DFT results

We ran RPBE on the ThOs2Si (010) surface (Cmcm) (remark: on the Th side of (010), next to Th) and found that its activation barrier Ea for dissociating gaseous N2 on the surface, calculated with the RPBE functional is 0.05 eV.